{"formula": "In7Mg", "sg": "Fm-3m", "xc": "DFT-r2SCAN", "superconducting gap [meV]": 0.48, "gap spread [%]": 29, "London penetration depth [nm]": 32, "coherence length [nm]": 310, "Sommerfeld coefficient with phonon enhancement [mJ/(K² mol of formula units)]": 13, "states of both spins at Fermi level [per eV per atom]": 0.38}
{"formula": "LaNiGa3", "sg": "I4mm", "xc": "DFT-r2SCAN", "superconducting gap [meV]": 0.11, "London penetration depth [nm]": 50, "coherence length [nm]": 780, "Sommerfeld coefficient with phonon enhancement [mJ/(K² mol of formula units)]": 8.1, "states of both spins at Fermi level [per eV per atom]": 0.47, "plasma energy [eV]": 4.8}
{"formula": "Pd3Zr3Mg2", "sg": "P6_3/mcm", "xc": "DFT-r2SCAN", "superconducting gap [meV]": 1.4, "gap spread [%]": 54, "London penetration depth [nm]": 97, "coherence length [nm]": 18, "Sommerfeld coefficient with phonon enhancement [mJ/(K² mol of formula units)]": 44, "states of both spins at Fermi level [per eV per atom]": 1.16}
{"formula": "Ti6ON2", "sg": "P-31m", "xc": "DFT-r2SCAN", "superconducting gap [meV]": 0.14, "London penetration depth [nm]": 77, "coherence length [nm]": 290, "Sommerfeld coefficient with phonon enhancement [mJ/(K² mol of formula units)]": 18, "states of both spins at Fermi level [per eV per atom]": 0.59, "plasma energy [eV]": 3.1}
{"formula": "InSc4S2", "sg": "Cmcm", "xc": "DFT-r2SCAN", "superconducting gap [meV]": 0.025, "London penetration depth [nm]": 85, "coherence length [nm]": 1800, "Sommerfeld coefficient with phonon enhancement [mJ/(K² mol of formula units)]": 15, "states of both spins at Fermi level [per eV per atom]": 0.65, "plasma energy [eV]": 2.7}
{"formula": "Pt2SrSi", "sg": "P6_222", "xc": "DFT-r2SCAN", "superconducting gap [meV]": 0.059, "London penetration depth [nm]": 85, "coherence length [nm]": 930, "Sommerfeld coefficient with phonon enhancement [mJ/(K² mol of formula units)]": 5.6, "states of both spins at Fermi level [per eV per atom]": 0.41, "plasma energy [eV]": 2.8}
{"formula": "HfNb15", "sg": "Pm-3m", "xc": "PBEsol+SOC", "superconducting gap [meV]": 2.9, "gap spread [%]": 16, "London penetration depth [nm]": 42, "coherence length [nm]": 14, "Sommerfeld coefficient with phonon enhancement [mJ/(K² mol of formula units)]": 140, "states of both spins at Fermi level [per eV per atom]": 1.48}